DFT results

At the r²SCAN level, Sr3Al3NbSi2O14 (P321) shows a mean phonon frequency (Sr) of 134 cm-1, a mean phonon frequency (Al) of 461 cm-1, a mean phonon frequency (Nb) of 252 cm-1, a mean phonon frequency (Si) of 594 cm-1 and a mean phonon frequency (O) of 479 cm-1.
According to DD-RSH-CAM, O vacancy in CaY2O4 (Cmcm) (site 4c at 0 0.47 0.25) (remark: further charges may be stable) has a transition level above valence band (+2/+1) of 3.99 eV, a transition level below conduction band (+2/+1) of 2.19 eV, a transition level above valence band (+1/0) of 5.28 eV and a transition level below conduction band (+1/0) of 0.90 eV.
According to r2SCAN+rVV10, Cs4SbBr (C2/c) has a mean Bader basin volume (Cs) of 45.9 Å³, a mean Bader basin volume (Sb) of 78.3 Å³ and a mean Bader basin volume (Br) of 40.9 Å³.
At the r2SCAN+rVV10 level, tetragonal RbErTe4 (P4/nbm, tetragonal) shows a hole mass (in the ab plane) of 0.26 m_e and a hole mass (along c) of 42 m_e.